{"formula": "Al1 Nb1 O8 Sr4", "sg": "#14", "case": "vacant O site (VO), 4e (0.05, 0.71, 0.87)", "xc": "r2SCAN with HSE06 band edges", "remark": "further charges may be stable", "unpaired electron count at charge +2": 0.00, "unpaired electron count at charge +1": 1, "unpaired electron count at charge 0": 0.00}
{"formula": "Ti2Ni2GeSb", "sg": "I-42d", "xc": "DFT-r2SCAN", "vibrational free energy F_vib at T = 50 K [meV/atom]": 36, "vibrational free energy F_vib at T = 100 K [meV/atom]": 34, "vibrational free energy F_vib at T = 200 K [meV/atom]": 19, "vibrational free energy F_vib at T = 298 K [meV/atom]": -6, "vibrational free energy F_vib at T = 600 K [meV/atom]": -125, "vibrational free energy F_vib at T = 1000 K [meV/atom]": -342}
{"formula": "Pd1 Sc6 Si2", "sg": "#189", "xc": "DFT-r2SCAN", "mean atomic volume [Å³/atom]": 20.5}
{"formula": "palmierite-type Sr₃V₂O₈(011̄2)/cubic Si(100) interface, fit 2", "xc": "r2SCAN+rVV10 with HSE06 band edges", "valence band offset ΔE_v (positive if lower in Si) [eV]": -4.07, "conduction band offset ΔE_c (positive if lower in Si) [eV]": 0.0443}